Calculated properties

When NiRh₆Pd in #12 is calculated with r2SCAN, the convex hull distance ΔE_hull is 54 meV per atom, the E_coh per atom is 5.12 eV atom⁻¹, the total DOS at the Fermi energy is 1.19 per eV per atom, the band value of the electronic specific heat coefficient is 22.48 mJ/(mol K²) and the ρ is 11.98 g cm⁻³.
We ran r2SCAN on Nb₆NiGa₂ in #189 and found that its convex hull distance ΔE_hull is 47 meV per atom, its E_coh per atom is 5.70 eV atom⁻¹, its total DOS at the Fermi energy is 0.69 per eV per atom, its band value of the electronic specific heat coefficient is 14.67 mJ/(mol K²) and its ρ is 8.32 g cm⁻³.